Calculated properties

orthorhombic Mg3SeS2 (Immm), at a temperature of 600 K by r²SCAN -> intragranular κ_lat along the a axis (grain size 100 nm) 2.3 W m⁻¹ K⁻¹, lattice thermal conductivity κL of an individual 100 nm crystallite along the b axis 2.1 W m⁻¹ K⁻¹, lattice thermal conductivity along the c axis within a single 100 nm grain 1.9 W m⁻¹ K⁻¹
triclinic CoBa2F6 (P-1), at a temperature of 300 K by r²SCAN+U -> intragranular κ_lat along the a axis (grain size 100 nm) 1.5 W m⁻¹ K⁻¹, lattice thermal conductivity κL of an individual 100 nm crystallite along the b axis 1.5 W m⁻¹ K⁻¹, lattice thermal conductivity along the c axis within a single 100 nm grain 0.93 W m⁻¹ K⁻¹
orthorhombic NbCa2N3 (Cmc21), at a temperature of 300 K by r²SCAN -> intragranular κ_lat along the a axis (grain size 100 nm) 7.0 W m⁻¹ K⁻¹, lattice thermal conductivity κL of an individual 100 nm crystallite along the b axis 7.8 W m⁻¹ K⁻¹, lattice thermal conductivity along the c axis within a single 100 nm grain 13 W m⁻¹ K⁻¹
trigonal Mg2CaAs2 (P-3m1), at a temperature of 300 K by r²SCAN -> intragranular κ_lat along the a axis (grain size 100 nm) 5.2 W m⁻¹ K⁻¹, lattice thermal conductivity κL of an individual 100 nm crystallite along the b axis 5.2 W m⁻¹ K⁻¹, lattice thermal conductivity along the c axis within a single 100 nm grain 3.9 W m⁻¹ K⁻¹
monoclinic Ca5BaTe6 (C2/m), at a temperature of 600 K by r²SCAN+rVV10 -> intragranular κ_lat along the a axis (grain size 100 nm) 1.6 W m⁻¹ K⁻¹, lattice thermal conductivity κL of an individual 100 nm crystallite along the b axis 1.3 W m⁻¹ K⁻¹, lattice thermal conductivity along the c axis within a single 100 nm grain 1.6 W m⁻¹ K⁻¹
tetragonal Ga2TeS4 (I4/m), at a temperature of 600 K by r²SCAN+rVV10 -> intragranular κ_lat along the a axis (grain size 100 nm) 2.0 W m⁻¹ K⁻¹, lattice thermal conductivity κL of an individual 100 nm crystallite along the b axis 2.0 W m⁻¹ K⁻¹, lattice thermal conductivity along the c axis within a single 100 nm grain 2.5 W m⁻¹ K⁻¹
chrysoberyl-type Cr2BeO4, at a temperature of 600 K by r²SCAN+U -> intragranular κ_lat along the a axis (grain size 100 nm) 9.7 W m⁻¹ K⁻¹, lattice thermal conductivity κL of an individual 100 nm crystallite along the b axis 13 W m⁻¹ K⁻¹, lattice thermal conductivity along the c axis within a single 100 nm grain 12 W m⁻¹ K⁻¹
rhombohedral Ba2SrB2O6 (R-3m), at a temperature of 300 K by r²SCAN -> intragranular κ_lat along the a axis (grain size 100 nm) 1.4 W m⁻¹ K⁻¹, lattice thermal conductivity κL of an individual 100 nm crystallite along the b axis 1.4 W m⁻¹ K⁻¹, lattice thermal conductivity along the c axis within a single 100 nm grain 1.1 W m⁻¹ K⁻¹
rhombohedral Sc4MnMgS8 (R3m), at a temperature of 300 K by r²SCAN -> intragranular κ_lat along the a axis (grain size 100 nm) 2.8 W m⁻¹ K⁻¹, lattice thermal conductivity κL of an individual 100 nm crystallite along the b axis 2.8 W m⁻¹ K⁻¹, lattice thermal conductivity along the c axis within a single 100 nm grain 2.4 W m⁻¹ K⁻¹
tetragonal Hg2GeSe4 (I-4), at a temperature of 300 K by r²SCAN+rVV10 -> intragranular κ_lat along the a axis (grain size 100 nm) 0.77 W m⁻¹ K⁻¹, lattice thermal conductivity κL of an individual 100 nm crystallite along the b axis 0.77 W m⁻¹ K⁻¹, lattice thermal conductivity along the c axis within a single 100 nm grain 0.46 W m⁻¹ K⁻¹
orthorhombic InFeMgO4 (Imma), at a temperature of 600 K by r²SCAN+U -> intragranular κ_lat along the a axis (grain size 100 nm) 5.1 W m⁻¹ K⁻¹, lattice thermal conductivity κL of an individual 100 nm crystallite along the b axis 5.7 W m⁻¹ K⁻¹, lattice thermal conductivity along the c axis within a single 100 nm grain 4.7 W m⁻¹ K⁻¹
Mn3PSe8 (R-3m), at 300 K by r²SCAN+rVV10 -> intragranular κ_lat along the a axis (grain size 100 nm) 12 W m⁻¹ K⁻¹, lattice thermal conductivity κL of an individual 100 nm crystallite along the b axis 12 W m⁻¹ K⁻¹, lattice thermal conductivity along the c axis within a single 100 nm grain 0.91 W m⁻¹ K⁻¹
calcite-type FeBO3, at a temperature of 600 K by r²SCAN+U -> intragranular κ_lat along the a axis (grain size 100 nm) 6.8 W m⁻¹ K⁻¹, lattice thermal conductivity κL of an individual 100 nm crystallite along the b axis 6.8 W m⁻¹ K⁻¹, lattice thermal conductivity along the c axis within a single 100 nm grain 5.7 W m⁻¹ K⁻¹
Mg3MoN4 (Pmn21), at 300 K by r²SCAN -> intragranular κ_lat along the a axis (grain size 100 nm) 17 W m⁻¹ K⁻¹, lattice thermal conductivity κL of an individual 100 nm crystallite along the b axis 13 W m⁻¹ K⁻¹, lattice thermal conductivity along the c axis within a single 100 nm grain 22 W m⁻¹ K⁻¹
Na2Er2B2TeO10 (P21/c), at 600 K by r²SCAN -> intragranular κ_lat along the a axis (grain size 100 nm) 1.4 W m⁻¹ K⁻¹, lattice thermal conductivity κL of an individual 100 nm crystallite along the b axis 1.6 W m⁻¹ K⁻¹, lattice thermal conductivity along the c axis within a single 100 nm grain 2.0 W m⁻¹ K⁻¹
tetragonal GaInCu2S4 (I-42m), at a temperature of 300 K by r²SCAN -> intragranular κ_lat along the a axis (grain size 100 nm) 3.7 W m⁻¹ K⁻¹, lattice thermal conductivity κL of an individual 100 nm crystallite along the b axis 3.7 W m⁻¹ K⁻¹, lattice thermal conductivity along the c axis within a single 100 nm grain 2.8 W m⁻¹ K⁻¹
Fr2Ti2O5 (C2/m), at 300 K by r²SCAN+U -> intragranular κ_lat along the a axis (grain size 100 nm) 2.3 W m⁻¹ K⁻¹, lattice thermal conductivity κL of an individual 100 nm crystallite along the b axis 3.3 W m⁻¹ K⁻¹, lattice thermal conductivity along the c axis within a single 100 nm grain 1.0 W m⁻¹ K⁻¹
alpha-FeO2H, at a temperature of 300 K by r²SCAN+U -> intragranular κ_lat along the a axis (grain size 100 nm) 5.8 W m⁻¹ K⁻¹, lattice thermal conductivity κL of an individual 100 nm crystallite along the b axis 14 W m⁻¹ K⁻¹, lattice thermal conductivity along the c axis within a single 100 nm grain 5.4 W m⁻¹ K⁻¹
RbDyO2 (R-3m), at 600 K by r²SCAN -> intragranular κ_lat along the a axis (grain size 100 nm) 3.7 W m⁻¹ K⁻¹, lattice thermal conductivity κL of an individual 100 nm crystallite along the b axis 3.7 W m⁻¹ K⁻¹, lattice thermal conductivity along the c axis within a single 100 nm grain 1.7 W m⁻¹ K⁻¹
rhombohedral CsCrC2O6 (R-3), at a temperature of 300 K by r²SCAN+U -> intragranular κ_lat along the a axis (grain size 100 nm) 3.5 W m⁻¹ K⁻¹, lattice thermal conductivity κL of an individual 100 nm crystallite along the b axis 3.5 W m⁻¹ K⁻¹, lattice thermal conductivity along the c axis within a single 100 nm grain 1.0 W m⁻¹ K⁻¹
monoclinic ZrSc3O6 (P21/m), at a temperature of 300 K by r²SCAN (remark: metallic, and in good metals electrons carry most of the heat; the lattice part leaves out scattering by electrons, so may be too high) -> intragranular κ_lat along the a axis (grain size 100 nm) 4.5 W m⁻¹ K⁻¹, lattice thermal conductivity κL of an individual 100 nm crystallite along the b axis 10 W m⁻¹ K⁻¹, lattice thermal conductivity along the c axis within a single 100 nm grain 5.6 W m⁻¹ K⁻¹
tetragonal AlGaCu2S4 (I-42m), at a temperature of 300 K by r²SCAN -> intragranular κ_lat along the a axis (grain size 100 nm) 4.0 W m⁻¹ K⁻¹, lattice thermal conductivity κL of an individual 100 nm crystallite along the b axis 4.0 W m⁻¹ K⁻¹, lattice thermal conductivity along the c axis within a single 100 nm grain 2.7 W m⁻¹ K⁻¹
triclinic MoO2Te (P-1), at a temperature of 600 K by r²SCAN+U (remark: metallic, and in good metals electrons carry most of the heat; the lattice part leaves out scattering by electrons, so may be too high) -> intragranular κ_lat along the a axis (grain size 100 nm) 3.1 W m⁻¹ K⁻¹, lattice thermal conductivity κL of an individual 100 nm crystallite along the b axis 3.2 W m⁻¹ K⁻¹, lattice thermal conductivity along the c axis within a single 100 nm grain 2.4 W m⁻¹ K⁻¹
monoclinic Se2S (C2), at a temperature of 600 K by r²SCAN+rVV10 -> intragranular κ_lat along the a axis (grain size 100 nm) 0.42 W m⁻¹ K⁻¹, lattice thermal conductivity κL of an individual 100 nm crystallite along the b axis 0.33 W m⁻¹ K⁻¹, lattice thermal conductivity along the c axis within a single 100 nm grain 1.6 W m⁻¹ K⁻¹